| Formula | Space group | Case | Theory | Remark | Result |
|---|---|---|---|---|---|
| BaGaP2O8 | C2/m | substitutional C impurity at the P site, 1 in 8 | r2SCAN+D4 | doubtful: the average over energy may be far from the value at the Fermi level itself, and can even change the other way | density of states N(E) averaged over approximately E$_{F}$ ± 0.4 eV 0.658 states/eV per atom |
| HfTiGaC | P$\bar{3}$m1 | - | MS1 | - | density of states N(E) averaged over approximately E$_{F}$ ± 0.4 eV 0.345 states/eV per atom |
| Sb2AsS2 | C2/m | Ag substituting for Sb (3-fold site), 1 in 12 | rVV10 | - | density of states N(E) averaged over approximately E$_{F}$ ± 0.4 eV 0.163 states/eV per atom |
| Co$_{4}$Si$_{3}$Ge$_{5}$ | P$\bar{4}$3m | - | DFT (LDA) | - | density of states N(E) averaged over approximately E$_{F}$ ± 0.4 eV 0.440 states/eV per atom; highest Gamma-point phonon wavenumber of the calculated cell 318.8 1/cm; enthalpy of mixing ΔH$_{mix}$ from the Fm$\bar{3}$m end members CoSi$_{2}$ and CoGe$_{2}$ 36.77 meV/atom |
| MgAu$_{4}$Zn$_{2}$Al | R$\bar{3}$m | Pb$_{\mathrm{Al}}$ defect, 1 in 4 | DFT (r2SCAN) | - | density of states N(E) averaged over approximately E$_{F}$ ± 0.4 eV 0.254 states/eV per atom |
| Ti$_{3}$Si | Cmcm | - | OFR2 | - | density of states N(E) averaged over approximately E$_{F}$ ± 0.4 eV 0.976 states/eV per atom |
| CrPd$_{2}$Au | P4/mmm | Pt$_{\mathrm{Au}}$ defect, 1 in 8 | AM05 | - | density of states N(E) averaged over approximately E$_{F}$ ± 0.4 eV 1.040 states/eV per atom; DOS spin polarization near E$_{F}$ 66.60 %; net spin magnetisation per cell 25.68 μB; maximum local spin moment 3.172 μB |
| Ba$_{2}$AgAu$_{4}$Sb$_{3}$ | C222 | - | DFT (r2SCAN) | - | density of states N(E) averaged over approximately E$_{F}$ ± 0.4 eV 0.290 states/eV per atom |
| L12 titanium trialuminide | Pm$\bar{3}$m | Zr$_{\mathrm{Ti}}$ defect, 1 in 8 | DFT (r2SCAN) | - | density of states N(E) averaged over approximately E$_{F}$ ± 0.4 eV 0.502 states/eV per atom |
| Cu$_{3}$Sn | P6$_{3}$/mmc | Ir$_{\mathrm{Cu}}$ defect, 1 in 18 | TM | - | density of states N(E) averaged over approximately E$_{F}$ ± 0.4 eV 0.316 states/eV per atom |
| VHfTaC3 | P3m1 | neutral Hf vacancy (site 1 of 2), 48-atom cell | TM | - | density of states N(E) averaged over approximately E$_{F}$ ± 0.4 eV 0.291 states/eV per atom |
| Ba3Sr3Pb2SbGe3 | C2 | - | hybrid DFT (HSE06) | - | density of states N(E) averaged over approximately E$_{F}$ ± 0.4 eV 0.425 states/eV per atom |
| AlAu$_{2}$Cu$_{9}$ | P$\bar{3}$m1 | - | optB88-vdW | - | density of states N(E) averaged over approximately E$_{F}$ ± 0.4 eV 0.304 states/eV per atom |
| Sc$_{6}$BiO$_{12}$ | R$\bar{3}$ | Bi$_{\mathrm{i}}^{0}$ defect, 38-atom cell | rev-vdW-DF2 | doubtful: the average over energy may be far from the value at the Fermi level itself, and can even change the other way | density of states N(E) averaged over approximately E$_{F}$ ± 0.4 eV 0.074 states/eV per atom |
| VPd$_{14}$Ga | P4/mmm | - | vdW-DF-cx | - | density of states N(E) averaged over approximately E$_{F}$ ± 0.4 eV 1.137 states/eV per atom |
| TaV$_{5}$Nb | P$\bar{1}$ | - | hybrid DFT (HSE06) | - | density of states N(E) averaged over approximately E$_{F}$ ± 0.4 eV 1.151 states/eV per atom |